First-principles data

face-centered cubic platinum, neutral monovacancy (V$_{Pt}$), Pt-rich by r2SCAN meta-GGA → formation energy 0.6 eV [experimental value: Pt (Fm-3m): vacancy formation energy = 30 kcal/mol, or 1.3 eV (average of experimental values)]